r2SCAN+U gives KFe(SeO4)2 (C2/m) a mean electron mass of 9.20 m_e. r2SCAN predicts that the iridium platinum germanide IrPt$_{2}$Ge$_{4}$ (C2/m) has an interband ε2 (0.5 eV) of 36, an interband ε2 (0.75 eV) of 26, an interband ε2 (1 eV) of 23, an interband ε2 (1.25 eV) of 31, an interband ε2 (1.5 eV) of 29 and an interband ε2 (2 eV) of 20. r2SCAN predicts that a (001) slab of barium calcium silicide BaCaSi (Pnma) (top layer Ba, then Si) has a calculated gap at face of 0.44 eV. r2SCAN+U predicts that the thallium calcium copper fluoride Tl$_{3}$CaCu$_{2}$F$_{9}$ (C2) has a field gradient Vzz (Ca) of -0.66 ×10²¹ V/m², a field gradient's asymmetry (Ca) of 0.85, a quadrupole coupling size (Ca) of 0.655 MHz, a highest NQR line (Ca) of 0.129 MHz, a field gradient Vzz (Cu) of -24.0 ×10²¹ V/m² and a field gradient's asymmetry (Cu) of 0.42. r2SCAN with HSE06 band edges predicts that substitutional chromium on the gallium site (Cr$_{\mathrm{Ga}}$) in SrGa$_{2}$Si$_{2}$O$_{8}$ (C2/c) (site 8f at 0.13 0.07 0.88) has a transition level above valence band (0/-1) of 4.64 eV, a transition level below conduction band (0/-1) of 1.22 eV, a transition level above valence band (-1/-2) of 5.59 eV and a transition level below conduction band (-1/-2) of 0.27 eV. r2SCAN gives SmZrF7 (P21/c) an elastic constant (C11) of 87.4 GPa, an elastic constant (C12) of 22.0 GPa, an elastic constant (C13) of 36.7 GPa, an elastic constant (C22) of 60.9 GPa, an elastic constant (C23) of 37.8 GPa and an elastic constant (C33) of 89.1 GPa. r2SCAN predicts that the Cu-Au-Al compound Cu$_{2}$Au$_{4}$Al$_{3}$ (Imm2) has a density of 12.17 g/cm³, an energy above competing phases of 21 meV/atom, a cohesive energy of 3.87 eV/atom and a states at Fermi level of 0.24 per eV per atom. r2SCAN+rVV10 gives Ag2SbAsTe4 (P2/m) a states at Fermi level with spin-orbit coupling of 0.27 per eV per atom. HSE06 predicts that the Sc-Ni-Hg compound Sc$_{3}$Ni$_{2}$Hg (P4/mmm) (on the lattice of Sc3Ni2Zn) (remark: without LO-TO splitting) has a top optical phonon of 314 cm-1. r2SCAN gives the barium gold tin germanide Ba$_{2}$Au$_{3}$Sn$_{4}$Ge (P$\bar{4}$m2) a shear modulus of 20.2 GPa, a Young's modulus of 54.5 GPa, a Poisson ratio of 0.35, a density of 8.85 g/cm³, a hydrostatic bulk modulus of 61.3 GPa and a universal anisotropy index of 0.18. r2SCAN gives BaBOF3 (P21/c) a net moment of 0.00 μB/atom. evGW@r2SCAN gives the tin bismuth niobium oxide Sn$_{2}$BiNbO$_{6}$ (R3) (+4.5% uniaxial strain along [11-20], other dimensions held) a calculated band gap of 3.70 eV. r2SCAN predicts that the oxygen–yttrium complex (O$_{\mathrm{N}}$–Y$_{\mathrm{Al}}$) in aluminum nitride AlN has a binding energy (positive if they attract) (O_N(+1) + Y_Al(0) → O_N–Y_Al(+1)) of 0.57 eV and a binding energy (positive if they attract) (O_N(-1) + Y_Al(0) → O_N–Y_Al(-1)) of 0.82 eV. r2SCAN gives Mg2ZrSn (P4/mmm) a density of 5.06 g/cm³, an energy above competing phases of 18 meV/atom, a cohesive energy of 3.41 eV/atom and a states at Fermi level of 0.37 per eV per atom. r2SCAN gives the yttrium platinum germanide Y$_{2}$PtGe$_{3}$ (Fmmm) an energy of formation of -0.96 eV/atom. r2SCAN+rVV10 gives USb$_{2}$S$_{6}$ (C2/m) a nearest neighbours (Sb–S) of 2.49 Å and a nearest neighbours (U–S) of 2.51 Å. HSE06 with r2SCAN's spin-orbit shift predicts that the WSeS/SnS$_{2}$ vdW heterojunction has a calculated lower sheet's gap of 2.457 eV and a calculated upper sheet's gap of 1.904 eV. r2SCAN gives VNi20Al2B6 (Fm-3m) a density of 7.98 g/cm³, an energy above competing phases of -8 meV/atom, a cohesive energy of 5.27 eV/atom and a states at Fermi level of 0.50 per eV per atom. r2SCAN+rVV10 predicts that C$_{7}$H$_{6}$CuMo$_{2}$N$_{4}$O$_{7}$ (P$\bar{1}$) has an elastic constant (C24) of 10.0 GPa, an elastic constant (C25) of -0.1 GPa, an elastic constant (C26) of 6.0 GPa, an elastic constant (C34) of -1.2 GPa, an elastic constant (C35) of -10.9 GPa and an elastic constant (C36) of -4.1 GPa. r2SCAN+U shifted to the HSE06 gap gives MnPdAsO$_{6}$ (C2/c) a calculated onset above band gap of 0.04 eV, an onset of direct absorption at 10 per μm of 1.90 eV, a direct absorption at 589 nm of 9.4 per μm and an efficiency of an ideal solar cell 0.5 μm thick by direct absorption of 28.9 %. r2SCAN with spin–orbit coupling gives SrYCuTeS2 (Cmcm) a valence spin splitting of 0.00 meV, a valence spin splitting coefficient α of 0.00 eV Å, a conduction spin splitting of 0.00 meV and a conduction spin splitting coefficient α of 0.00 eV Å. r2SCAN gives the mercury indium gallium telluride HgInGaTe$_{4}$ (I$\bar{4}$) a lowest optical phonon at the zone centre (negative if imaginary) of 39.40 cm⁻¹. PBEsol gives a (100) slab of Ca-Zn-Al compound Ca$_{2}$Zn$_{7}$Al (P$\bar{4}$m2) a surface energy of 1.08 J/m2. r2SCAN+rVV10 shifted to the HSE06 gap gives InAl4Te7 (Pmn21) a calculated onset above band gap of 0.08 eV, an onset of direct absorption at 10 per μm of 1.34 eV, a direct absorption at 589 nm of 5.4 per μm and an efficiency of an ideal solar cell 0.5 μm thick by direct absorption of 13.5 %. r2SCAN predicts that Y3PdAg2 (P4/mmm) has a states at the Fermi level per eV per atom of its element (Y 4d) of 0.85, a states at the Fermi level per eV per atom of its element (Pd 4d) of 0.22 and a states at the Fermi level per eV per atom of its element (Ag 4d) of 0.070. r2SCAN gives ZnBeSi$_{2}$N$_{4}$ (Pc) (temperature: 300, grain: 50) a lattice thermal conductivity along c at 300 K by the Boltzmann equation in r2SCAN of 40.44 W/(m K) and a share of the lattice thermal conductivity in r2SCAN at 300 K that is left in grains of 50 nm of 25.7 %. r2SCAN shifted to the HSE06 gap predicts that MgSeF$_{6}$ (P2$_{1}$/c) has an onset of direct absorption at 1 per μm of 6.03 eV, a calculated onset above band gap of 0.07 eV, an onset of direct absorption at 10 per μm of 6.08 eV, a direct absorption at 589 nm of 0.00 per μm and an efficiency of an ideal solar cell 0.5 μm thick by direct absorption of 0.0 %. r2SCAN+rVV10 predicts that CaCd2Sb2 (P-3m1) has a density of 5.94 g/cm³, an energy above competing phases of -56 meV/atom and a cohesive energy of 2.67 eV/atom. r2SCAN gives SrScAsH$_{2}$ (Cmcm) (at 600 K) a lattice thermal conductivity within one 100 nm grain (a) of 5.0 W/(m K), a lattice thermal conductivity within one 100 nm grain (b) of 2.4 W/(m K) and a lattice thermal conductivity within one 100 nm grain (c) of 3.9 W/(m K). r2SCAN+rVV10 shifted to the HSE06 gap gives the thallium praseodymium neodymium selenide Tl$_{3}$PrNd$_{2}$Se$_{6}$ (C2/m) a refractive index at 589 nm (along b) of 3.00, a refractive index at 589 nm (along a) of 3.00 and a refractive index at 589 nm (perpendicular to the ab plane) of 3.04. r2SCAN predicts that BaSrZn2Si2 (P-3m1) has a density of states within about 0.2 eV of the Fermi level of 0.230 states/eV per atom. PET-OMat-S (machine-learned potential) gives YScPt (P4/nmm) a volume of 23.3 Å³/atom.